Calculated properties

Si4N4SO (Cm) | PBEsol | unit-cell volume 250.8 Å³ | number of atoms in the cell 20
Ba2InO3F (P4/nmm) | HSE06 | unit-cell volume (Z = 2) 242.8 Å³
KVCl6 (F-43m) | HSE06 | unit-cell volume 973.3 Å³ | number of formula units Z 4
In2AlP2Sb (I4mm) | r2SCAN | unit-cell volume 278.8 Å³ | number of atoms in the cell 12 | volume per atom 23.24 Å³
HfTiN2 (C2/m) | PET-OMat-S (machine-learned potential) | unit-cell volume 258.1 Å³ | number of atoms in the cell 24
SnO2 (I4/m) | r2SCAN | unit-cell volume 362.2 Å³ | number of atoms in the cell 24
Na2Au (I4/mcm) | r2SCAN | unit-cell volume (Z = 4) 299.0 Å³ | volume per atom 24.92 Å³
Ba2NiRhO6 (Fm-3m) | PBE | unit-cell volume (40 atoms) 522.8 Å³